DFT results

r2SCAN predicts that AlPuSiH (P$\bar{6}$m2, no. 187) has a mean Bader basin volume (Pu) of 20.9 Å³, a mean Bader basin volume (Al) of 6.9 Å³, a mean Bader basin volume (Si) of 27.7 Å³ and a mean Bader basin volume (H) of 7.0 Å³.
PET-OMAD-S (machine-learned potential) predicts that InCs$_2$Sb (P2$_1$/m, no. 11) (ε_[010] = -1%, uniaxial) has a volume of 46.5 Å³/atom.
DSH gives CdI2-type silicon(IV) sulfide ((0001) in-plane biaxial strain of -1.5%) a calculated band gap of 2.60 eV.
r2SCAN predicts that Zn$_7$Pt$_3$ (C2/m, no. 12) has a reflectance (450 nm) of 50 %, a reflectance (550 nm) of 58 %, a reflectance (633 nm) of 71 % and a reflectance (650 nm) of 73 %.
r2SCAN gives SnPt$_5$Sb (P4/mmm, no. 123) (under 6 GPa) a lattice constant a of 3.971 Å, a lattice constant c of 7.608 Å, a density of 16.83 g/cm³, a mean distance to the nearest neighbour of 2.707 Å, a shortest distance from Sn to its first shell of neighbours of 2.808 Å and a longest distance from Sn to its first shell of neighbours of 2.835 Å.
r2SCAN predicts that UCaRa$_2$O$_6$ (C2/m, no. 12) has a field gradient Vzz (U) of -4.15 ×10²¹ V/m² and a field gradient's asymmetry (U) of 0.83.
r2SCAN+rVV10 gives V$_2$AlC (0001) on top of TeO$_2$ (101) (remark: this method failed a lab check: work of separation) a work of separation of 4.16 J/m².
r2SCAN+rVV10 with HSE06 band edges gives germanium on the boron site in h-boron nitride (remark: The perfect crystal gains by a distortion that a defect or a carrier set off in another calculation, so it is probably unstable at 0 K, and these numbers are for the undistorted form) a zero phonon line (electron capture at charge +1) of 2.85 eV, a relaxation energy (electron capture at charge +1) of 0.91 eV, a mean phonon energy (electron capture at charge +1) of 88 meV, a lower bound on the Huang Rhys factor (electron capture at charge +1) of 10.4 and an emission peak if radiative (electron capture at charge +1) of 1.94 eV.
r2SCAN predicts that Ca3Ir4Ge4 (I-43m) has an elastic constant (C11) of 195 GPa, an elastic constant (C12) of 101 GPa and an elastic constant (C44) of 43.5 GPa.
r2SCAN+rVV10 predicts that C$_{36}$H$_{20}$Fe$_4$O$_{12}$P$_2$S$_2$ (P$\bar{1}$, no. 2) has a mean Bader basin volume (Fe) of 10.1 Å³, a mean Bader basin volume (H) of 6.3 Å³, a mean Bader basin volume (C) of 11.2 Å³, a mean Bader basin volume (P) of 13.5 Å³, a mean Bader basin volume (O) of 20.2 Å³ and a mean Bader basin volume (S) of 21.6 Å³.
r2SCAN+rVV10 gives a Pd$_7$V(100) slab (I4/mmm, no. 139) (film thickness 5.8 Å) (remark: doubtful: it includes the strain energy of another functional's geometry) a surface energy of 2.14 J/m2.
r2SCAN with HSE06 band edges gives antisite phosphorus on the arsenic sublattice in Be$_2$Si$_2$As$_3$P (C2, no. 5) (4c position, (x, y, z) = (0.25, 0.26, 0.77), growth chemical potentials minimizing the defect's E$_{form}$) a formation energy with Fermi level in mid gap of 0.03 eV.